| crystal | method | remark | harmonic heat capacity (100 K) [J/(g K)] | harmonic heat capacity (150 K) [J/(g K)] | harmonic heat capacity (200 K) [J/(g K)] | harmonic heat capacity (250 K) [J/(g K)] | harmonic heat capacity (300 K) [J/(g K)] | harmonic heat capacity (400 K) [J/(g K)] |
|---|---|---|---|---|---|---|---|---|
| amorphous In18Sb6Se76 | r²SCAN+rVV10 | a learned potential made the glass | 0.212 | 0.245 | 0.260 | 0.268 | 0.273 | 0.277 |